Calculated properties

formula; space group; case; theory; remark; result
cubic Sr2AuAs; No. 225; holes in the valence band; r²SCAN with spin–orbit coupling; The undoped crystal's own electrons and holes change the coefficient by 10 μV/K or more up to 10¹⁸ per cm³ at 600 K and up to 10¹⁹ at 900 K, and the second set's often at heavier doping and lower temperature too. Those values hang on the gap, and on giving electrons and holes the same relaxation time. r2SCAN usually makes a gap too narrow. HSE06 gives these bands a gap of 0.72 eV; "Seebeck coefficient at 900 K and a carrier concentration of 1e+18 cm⁻³ 36 uV/K; Seebeck coefficient at 900 K and a carrier concentration of 1e+19 cm⁻³ 391 uV/K; Seebeck coefficient at 900 K and a carrier concentration of 1e+20 cm⁻³ 278 uV/K; Seebeck coefficient at 900 K and a carrier concentration of 1e+21 cm⁻³ 131 uV/K"
cubic inverse perovskite Ca3GeO; -; holes in the valence band; HSE06 with spin–orbit coupling; -; "Seebeck coefficient at 900 K and a carrier concentration of 1e+18 cm⁻³ 136 uV/K; Seebeck coefficient at 900 K and a carrier concentration of 1e+19 cm⁻³ 299 uV/K; Seebeck coefficient at 900 K and a carrier concentration of 1e+20 cm⁻³ 162 uV/K"
orthorhombic CuGeIrS4; No. 74; free carriers (electrons); r²SCAN with spin–orbit coupling; The undoped crystal's own electrons and holes change the coefficient by 10 μV/K or more up to 10¹⁸ per cm³ at 900 K, and the second set's often at heavier doping and lower temperature too. Those values hang on the gap, and on giving electrons and holes the same relaxation time. r2SCAN usually makes a gap too narrow. HSE06 gives these bands a gap of 1.37 eV; "Seebeck coefficient at 900 K and a carrier concentration of 1e+18 cm⁻³ -340 uV/K; Seebeck coefficient at 900 K and a carrier concentration of 1e+19 cm⁻³ -382 uV/K; Seebeck coefficient at 900 K and a carrier concentration of 1e+20 cm⁻³ -210 uV/K; Seebeck coefficient at 900 K and a carrier concentration of 1e+21 cm⁻³ -82 uV/K"
Nb2Ru3Ge2; R3m; holes; HSE06 with spin–orbit coupling; -; "Seebeck coefficient at 900 K and a carrier concentration of 1e+18 cm⁻³ -11 uV/K; Seebeck coefficient at 900 K and a carrier concentration of 1e+19 cm⁻³ 440 uV/K; Seebeck coefficient at 900 K and a carrier concentration of 1e+20 cm⁻³ 311 uV/K; Seebeck coefficient at 900 K and a carrier concentration of 1e+21 cm⁻³ 143 uV/K"
CaMoO4; I41/amd; electrons; HSE06 with spin–orbit coupling; -; "Seebeck coefficient at 900 K and a carrier concentration of 1e+18 cm⁻³ -659 uV/K; Seebeck coefficient at 900 K and a carrier concentration of 1e+19 cm⁻³ -461 uV/K; Seebeck coefficient at 900 K and a carrier concentration of 1e+20 cm⁻³ -267 uV/K; Seebeck coefficient at 900 K and a carrier concentration of 1e+21 cm⁻³ -99 uV/K"
rhombohedral SrZn(SeO4)2; No. 148; holes in the valence band; HSE06 with spin–orbit coupling; The holes are so heavy that they may hop rather than move in bands, which the calculation assumes; "Seebeck coefficient at 900 K and a carrier concentration of 1e+18 cm⁻³ 902 uV/K; Seebeck coefficient at 900 K and a carrier concentration of 1e+19 cm⁻³ 703 uV/K; Seebeck coefficient at 900 K and a carrier concentration of 1e+20 cm⁻³ 505 uV/K; Seebeck coefficient at 900 K and a carrier concentration of 1e+21 cm⁻³ 306 uV/K"
monoclinic K2HfF6 (potassium fluorohafnate); No. 15; holes in the valence band; r²SCAN with spin–orbit coupling; The holes are so heavy that they may hop rather than move in bands, which the calculation assumes; "Seebeck coefficient at 900 K and a carrier concentration of 1e+18 cm⁻³ 834 uV/K; Seebeck coefficient at 900 K and a carrier concentration of 1e+19 cm⁻³ 636 uV/K; Seebeck coefficient at 900 K and a carrier concentration of 1e+20 cm⁻³ 437 uV/K; Seebeck coefficient at 900 K and a carrier concentration of 1e+21 cm⁻³ 235 uV/K"
BaCaAl4O8; Imm2; holes; r²SCAN with spin–orbit coupling; The holes are so heavy that they may hop rather than move in bands, which the calculation assumes; "Seebeck coefficient at 900 K and a carrier concentration of 1e+18 cm⁻³ 856 uV/K; Seebeck coefficient at 900 K and a carrier concentration of 1e+19 cm⁻³ 657 uV/K; Seebeck coefficient at 900 K and a carrier concentration of 1e+20 cm⁻³ 459 uV/K; Seebeck coefficient at 900 K and a carrier concentration of 1e+21 cm⁻³ 262 uV/K"
monoclinic Y2ScIn3Te6; No. 12; holes in the valence band; HSE06 with spin–orbit coupling; -; "Seebeck coefficient at 900 K and a carrier concentration of 1e+18 cm⁻³ 20 uV/K; Seebeck coefficient at 900 K and a carrier concentration of 1e+19 cm⁻³ 33 uV/K; Seebeck coefficient at 900 K and a carrier concentration of 1e+20 cm⁻³ 67 uV/K"
monoclinic Sr3WO6 (tristrontium tungstate); No. 12; holes in the valence band; HSE06 with spin–orbit coupling; -; "Seebeck coefficient at 900 K and a carrier concentration of 1e+18 cm⁻³ 861 uV/K; Seebeck coefficient at 900 K and a carrier concentration of 1e+19 cm⁻³ 663 uV/K; Seebeck coefficient at 900 K and a carrier concentration of 1e+20 cm⁻³ 465 uV/K; Seebeck coefficient at 900 K and a carrier concentration of 1e+21 cm⁻³ 272 uV/K"
ZnSiAsP; Cc; electrons; HSE06 with spin–orbit coupling; -; "Seebeck coefficient at 900 K and a carrier concentration of 1e+18 cm⁻³ -630 uV/K; Seebeck coefficient at 900 K and a carrier concentration of 1e+19 cm⁻³ -433 uV/K; Seebeck coefficient at 900 K and a carrier concentration of 1e+20 cm⁻³ -246 uV/K; Seebeck coefficient at 900 K and a carrier concentration of 1e+21 cm⁻³ -101 uV/K"
trigonal Cd2TeSe; No. 156; holes in the valence band; HSE06 with spin–orbit coupling; -; "Seebeck coefficient at 900 K and a carrier concentration of 1e+18 cm⁻³ 498 uV/K; Seebeck coefficient at 900 K and a carrier concentration of 1e+19 cm⁻³ 375 uV/K; Seebeck coefficient at 900 K and a carrier concentration of 1e+20 cm⁻³ 195 uV/K; Seebeck coefficient at 900 K and a carrier concentration of 1e+21 cm⁻³ 74 uV/K"